DFT results

1. strontium copper rhodium oxide Sr2CuRhO6 (I4/m), at 300 kelvin: r²SCAN (remark: metallic, and in good metals electrons carry most of the heat; the lattice part leaves out scattering by electrons, so may be too high) lattice thermal conductivity 2.3 W/(m K), isotopically pure lattice thermal conductivity 2.3 W/(m K), lattice thermal conductivity in 100 nm grains 2.0 W/(m K), lattice thermal diffusivity 0.80 mm²/s, isochoric heat capacity 2.89 MJ/(m³ K), heat capacity weighted anharmonic linewidth percent of frequency 5.0
2. Al2AgSe3I (Cm): MACE-MPA-0 (machine-learned potential) formation energy -0.72 eV/atom